DFT results

interface of LaYO3 with Ba0.5Sr0.5ZrO3, coherently strained to (001)-oriented Ba0.5Sr0.5ZrO3 by a dielectric-dependent hybrid with spin–orbit coupling -> valence-band edge of LaYO3 above that of Ba0.5Sr0.5ZrO3 0.301 eV, calculated bandgap of LaYO3 6.89 eV, calculated bandgap of Ba0.5Sr0.5ZrO3 5.50 eV
interface of ZnSSe (Se content 68.75%) with GaAsP (P content 43.75%), coherently strained to (110)-oriented GaAs by HSE06 with spin–orbit coupling -> valence-band edge of ZnS0.3125Se0.6875 above that of GaAs0.5625P0.4375 -0.896 eV, calculated bandgap of ZnS0.3125Se0.6875 2.38 eV, calculated bandgap of GaAs0.5625P0.4375 1.59 eV
interface of BaZrO3 with PbHfO3, coherently strained to (001)-oriented PbHfO3 by a dielectric-dependent hybrid with spin–orbit coupling -> valence-band edge of BaZrO3 above that of PbHfO3 -1.063 eV, calculated bandgap of BaZrO3 5.282 eV, calculated bandgap of PbHfO3 3.484 eV
In0.4375Al0.5625P/Al0.6875Ga0.3125As on GaAs(001) by HSE06 with spin–orbit coupling -> valence-band edge of In0.4375Al0.5625P above that of Al0.6875Ga0.3125As -0.442 eV, calculated bandgap of In0.4375Al0.5625P 2.177 eV, calculated bandgap of Al0.6875Ga0.3125As 1.954 eV
interface of β-AlIn0.5Ga0.5O3 with β-Al0.75In0.5Ga0.75O3, coherently strained to (−201)-oriented β-Ga2O3 by a dielectric-dependent hybrid with spin–orbit coupling (remark: this method failed a lab check: barrier for holes) -> valence-band edge of β-AlIn0.5Ga0.5O3 above that of β-Al0.75In0.5Ga0.75O3 -0.0670 eV
interface of K0.5Ag0.5NbO3 with Ba0.5Sr0.5Sn0.25Ti0.75O3, coherently strained to (001)-oriented Ba0.5Sr0.5Sn0.25Ti0.75O3 by a dielectric-dependent hybrid with spin–orbit coupling -> valence-band edge of K0.5Ag0.5NbO3 above that of Ba0.5Sr0.5Sn0.25Ti0.75O3 0.315 eV, calculated bandgap of K0.5Ag0.5NbO3 2.712 eV, calculated bandgap of Ba0.5Sr0.5Sn0.25Ti0.75O3 3.589 eV
interface of InAsP (P content 31.25%) with HgZnTe (Hg content 25%), coherently strained to (110)-oriented GaSb by HSE06 with spin–orbit coupling -> valence-band edge of InAs0.6875P0.3125 above that of Hg0.25Zn0.75Te -0.194 eV, calculated bandgap of InAs0.6875P0.3125 0.421 eV, calculated bandgap of Hg0.25Zn0.75Te 1.288 eV
interface of PbZrO3 with Ba0.5Ca0.5SnO3, coherently strained to (001)-oriented PbZrO3 by a dielectric-dependent hybrid with spin–orbit coupling -> valence-band edge of PbZrO3 above that of Ba0.5Ca0.5SnO3 1.320 eV, calculated bandgap of PbZrO3 3.495 eV, calculated bandgap of Ba0.5Ca0.5SnO3 3.672 eV